r2SCAN+rVV10 gives C₁₀H₂₀N₂O₂ [P1̄] a computed band gap Eg of 4.83 eV.
v2-sregTM predicts that ErSH [P6̄m2] has a computed band gap Eg of 0.00 eV.
DD-r2SCANH with spin-orbit coupling predicts that Aurivillius-phase BaBi₂Ta₂O₉ [I4/mmm] has a computed band gap Eg of 3.54 eV.
DD-PBE0 gives AlBNP [P3m1] (uniaxial strain ε = -3% along [11̄00]) a computed band gap Eg of 1.73 eV.
r2SCAN gives CaCu₂O₄ [I4₁/a] a computed band gap Eg of 0.94 eV.
When CuGaSe1.5S0.5 (alloy, I-42d) is measured, the optical gap is 1.67 eV (absorption). HSE06 gives ordered CuGaSe₁.₅S₀.₅ [C2] a computed band gap Eg of 1.54 eV.
r2SCAN predicts that CeVOSe2 [C2/m] has a computed band gap Eg of 0.00 eV.
evGW0@r2SCAN predicts that ordered Na₀.₅Li₀.₅ScS₂ [P3m1] has a computed band gap Eg of 3.48 eV.
Measurements on unstrained Fe3Al (Fm-3m) find a band gap of 0 eV (metallic, no gap). PBEsol+SOC gives Fe3Al [Fm-3m] (-2.4% uniaxial strain along [111]) a computed band gap Eg of 0.00 eV.
HSE06 gives C₁₀H₁₃ClN₃O₃P [P1̄] a computed band gap Eg of 4.14 eV.
r2SCAN+rVV10 gives a sheet of Sn2InSbTe5 [P21] (2 layers) a computed band gap Eg of 0.97 eV.
HSE06 predicts that AgSnGeTe3 [P21/m] has a computed band gap Eg of 0.00 eV.
HSE06 predicts that SrAcAlO₄ [I4mm] has a computed band gap Eg of 4.68 eV.
HSE06 predicts that ordered Sn₀.₅Ge₀.₅O₂ [P2₁/c] has a computed band gap Eg of 2.85 eV.
HSE06 gives KAg₂RhCl₆ [R3̄] a computed band gap Eg of 3.15 eV.
HSE06 gives KTa₂Co₂BiSb₂ [P3m1] a computed band gap Eg of 0.50 eV.